Computed values

Crystal; Space group; System; Method; Remark; Result
K3Sr2Te6U; C2/m; -; r²SCAN+rVV10; -; "shortest U–Te bond length 3.02 angstrom; shortest Sr–Te bond length 3.31 angstrom; shortest K–Te bond length 3.45 angstrom"
cubic spinel AgIn5S8; F-43m; -; r²SCAN+rVV10; -; mean atomic volume 22.7 A^3/atom
Sc3ZnC; Pm-3m; -; DFT (LDA); -; softest optical mode frequency at q = 0 (negative if unstable) 113.8 1/cm
Ba4CaCu2F28Fe4; C2; -; DFT-HSE06; -; calculated electronic band gap 2.01 eV
antifluorite K2S; -; -; DFT-r2SCAN; -; net spin moment 0.00 μB/atom
AgMnO4; P21/c; n-type conduction; HSE06 + spin-orbit coupling; -; "S at carrier concentration 1e+18 cm⁻³ and T = 600 K -760 μV K⁻¹; S at carrier concentration 1e+19 cm⁻³ and T = 600 K -562 μV K⁻¹; S at carrier concentration 1e+20 cm⁻³ and T = 600 K -364 μV K⁻¹; S at carrier concentration 1e+21 cm⁻³ and T = 600 K -169 μV K⁻¹"
Zr3O3N2; Cmcm; O vacancy, site 8f at 0 0.04 0.12; r²SCAN with HSE06 band edges; further charges may be stable; zero-phonon line (ZPL) for hole capture at q = +1 2.25 eV
Al4Au3CuLa2; P-4m2; -; DFT-r2SCAN; -; N(E_F) including spin-orbit coupling 0.53 per eV per atom
LaFeSi2; P-1; -; DFT-r2SCAN; -; "principal component of the electric field gradient at the lanthanum site 2.31 ×10²¹ V/m²; η_Q(La) 0.86; magnitude of the La quadrupole coupling constant 11.5 MHz; highest La NQR frequency 2.27 MHz; principal component of the electric field gradient at the iron site -2.82 ×10²¹ V/m²; η_Q(Fe) 0.95"
MgYScAl; F-43m; -; HISS; -; softest optical mode frequency at q = 0 (negative if unstable) 192.3 1/cm
AgAsMgO4; I-4; at 300 kelvin; DFT-r2SCAN; -; "median phonon mean free path for heat conduction 15 nm; κ-weighted median phonon speed 1.8 km/s; median τ of heat-carrying phonons 9.9 ps"
NbRh2; I4/mmm; -; AM05; -; formation enthalpy -0.25 eV atom⁻¹